DFT results

- Sb$_{3}$TeSe in P2/m: DFT-PBEsol cell volume 287.2 Å³, number of formula units Z 2, volume per atom 28.72 Å³
- Zr$_{2}$TaSi$_{9}$C$_{12}$ in P31m: DFT-PBEsol unit cell volume (24 atoms) 278.9 Å³
- Sr2YFeO6 in P21/c: r2SCAN+U unit cell volume (20 atoms) 259.0 Å³, volume per atom 12.95 Å³
- HfCu$_{2}$Zn in P6$_{3}$/mmc: DFT-r2SCAN conventional cell volume 118.1 Å³, number of formula units Z 2
- Sc$_{3}$PtIn$_{2}$ in P$\bar{3}$m1: DFT-r2SCAN unit cell volume (6 atoms) 123.9 Å³
- Mn$_{5}$CoSi$_{6}$ in Immm: SevenNet-0 (machine-learned potential) (remark: not the ground state) unit cell volume (24 atoms) 328.3 Å³, volume per atom 13.68 Å³
- Ti$_{3}$MoC$_{4}$ in I4/mmm: r2SCAN+SOC cell volume (16 atoms) 161.7 Å³
- SnSi$_{2}$Ge$_{3}$ in Imm2: DFT-PBEsol cell volume (12 atoms) 282.0 Å³
- Cu2ZnSiS4 in Pmn21: optB88-vdW volume of the conventional unit cell (Z = 2) 294.2 Å³
- SnTaS$_{2}$ in P6$_{3}$/mmc: vdW-DF-cx volume of the unit cell 164.2 Å³, number of formula units Z 2
- CdZn$_{2}$S$_{3}$ in P3m1: DFT (LDA) unit cell volume (6 atoms) 121.0 Å³
- Cu$_{2}$InO$_{4}$ in I4$_{1}$/a: DFT-PBEsol (remark: doubtful) unit cell volume 287.3 Å³, number of formula units Z 4, volume per atom 10.26 Å³
- Al$_{2}$AsBi in I$\bar{4}$2d: DFT-PBEsol unit cell volume 431.5 Å³, number of atoms in the cell 16
- V$_{3}$MoN$_{2}$ in P3m1: r2SCAN+rVV10 conventional cell volume (Z = 1) 65.04 Å³
- rock salt HfN: rSCAN volume of the unit cell (8 atoms) 91.54 Å³
- Si in Ia-3: DFT-r2SCAN cell volume V (16 atoms) 293.1 Å³, volume per atom 18.32 Å³
- SrRhAs$_{2}$ in Cmcm: DFT-r2SCAN unit cell volume 341.0 Å³, number of atoms in the cell 16
- Sr$_{5}$PbS$_{6}$ in P$\bar{3}$1m: DFT-r2SCAN unit cell volume (Z = 1) 333.6 Å³
- C$_{4}$H$_{7}$I$_{2}$NO$_{2}$ in Cc: DFT-PBEsol cell volume 974.1 Å³, number of atoms in the cell 64
- InAl$_{7}$N$_{2}$P$_{6}$ in Pmm2: DFT-PBEsol unit cell volume (16 atoms) 287.5 Å³
- Cs$_{2}$GeF$_{4}$Br$_{2}$ in I4/mmm: DFT-HSE06 conventional cell volume (18 atoms) 536.5 Å³, volume per atom 29.80 Å³
- MoCl$_{2}$ in C2/m: r2SCAN+U+rVV10 conventional cell volume (Z = 2) 158.2 Å³, volume per atom 26.36 Å³
- RbHS in Cmcm: PET-OMAD-S (machine-learned potential) unit-cell volume (Z = 4) 298.2 Å³, volume per atom 24.85 Å³
- Na$_{3}$U$_{4}$O$_{12}$ in Im$\bar{3}$: DFT-r2SCAN cell volume V 563.5 Å³, number of formula units Z 2